- Ca2RhGa3 (P63/mmc): r²SCAN volume of the conventional unit cell (12 atoms) 227.8 Å³
- FeGa2Se4 (P-42m): r²SCAN volume of the conventional unit cell 169.7 Å³, number of atoms in the cell 7
- Al2GaNAs2 (P3m1): GGA-PBEsol volume of the conventional unit cell (6 atoms) 112.5 Å³
- WMo2Co2 (I4mm): PET-OMat-S (machine-learned potential) volume of the conventional unit cell 137.7 Å³, number of atoms in the cell 10
- In8Al2As8BiSb (Pm): GGA-PBEsol volume of the conventional unit cell 574.3 Å³, number of formula units Z 1
- VPt7Ge2 (I4/mmm): r²SCAN volume of the conventional unit cell (Z = 2) 318.2 Å³
- Y4Se3STe2 (C2): GGA-PBEsol volume of the conventional unit cell 608.5 Å³, number of atoms in the cell 20
- LiY2TeBr5 (Pm): rev-vdW-DF2 volume of the conventional unit cell (Z = 1) 253.6 Å³